Calculated properties

According to r2SCAN+rVV10, Ba5Sb4 (001) (Cmce) on GaO2H (100) (Pnma) has a work of separation W_sep of 0.54 J m-2, a minimum atom–atom distance between film and substrate of 2.70 angstrom and an interface dipole of -1.40 eV.